crystal & symmetry & system & functional & result \\
\hline
F-43m AlAs(110) on P4/nmm PrOBr(001) & - & - & r2SCAN+rVV10 & separation work 0.17 J/m2; shortest interatomic distance across the interface 3.56 Å; interfacial dipole shift 0.08 eV \\
alpha-AlF3 & R-3c & (10-14) slab, F-terminated, with AlF beneath, from the bulk band edges & r²SCAN & E_vac − E_VBM 12.9 eV \\